Simulation summary

At the PBEsol level, Mn5SiB2 [I4/mcm, No. 140] shows an average volume per atom of 9.5 Å³ per atom.

According to r2SCAN, ScWTcOs [F-43m, No. 216] has an average volume per atom of 15.6 Å³ per atom.

At the r2SCAN level, Hf3Ru3GeSi2 [P-62m, No. 189] shows an average volume per atom of 15.8 Å³ per atom.

At the r2SCAN level, Sr2DySbO6 [P21/c, No. 14] shows an average volume per atom of 14.1 Å³ per atom.

At the PBEsol level, Fe2Ti4N3 [P4/mmm] shows an average volume per atom of 10.2 Å³ per atom.

At the PBEsol level, MgSnF6 (magnesium hexafluorostannate) [P312, No. 149] shows an average volume per atom of 12.6 Å³ per atom.

According to PBEsol, Na2Be2AsP [C2/m, No. 12] has an average volume per atom of 17.7 Å³ per atom.

According to HSE06, Ga2AlSb3 [P63mc, No. 186] has an average volume per atom of 29.1 Å³ per atom.

According to BEEF-vdW, HfTiCSb [P63mc, No. 186] has an average volume per atom of 16.3 Å³ per atom.

At the GAM level, MgPb5Se2Te4 [P3m1, No. 156] shows an average volume per atom of 42.5 Å³ per atom.

At the PBEsol level, Ag2In2Zr2Te3Se3 [Pm] shows an average volume per atom of 26.5 Å³ per atom.

At the RPBE level, L21 Pd2HfAl shows an average volume per atom of 17.0 Å³ per atom.

According to r2SCAN, Zr4SnSbN2 [P-6m2, No. 187] has an average volume per atom of 17.4 Å³ per atom.

At the MACE-MPA-0 (machine-learned potential) level, Ta4CrC4 [I4/m, No. 87] shows an average volume per atom of 11.7 Å³ per atom.

At the BEEF-vdW level, CrCoCuIn [P4/nmm, No. 129] (1 + 1 superlattice) shows an average volume per atom of 14.6 Å³ per atom.

At the r²SCAN+rVV10 level, Te2S [C2, No. 5] shows an average volume per atom of 30.5 Å³ per atom.